Calculated properties

When spinel Ti2LiO4 (Fd-3m, #227) is calculated with DFT (r2SCAN), the bulk elastic modulus is 140 GPa.